{"compound": "orthorhombic HfTa2P", "space_group": "Cmcm, #63", "method": "r2SCAN meta-GGA", "volume of the conventional unit cell (Z = 4) [Å³]": 275.0}